Within PET-MAD-S 1.6 (machine-learned potential), GaAlPSb [Pmm2] (remark: without LO-TO splitting) is found to have a top zone-centre optical mode of 392 cm⁻¹.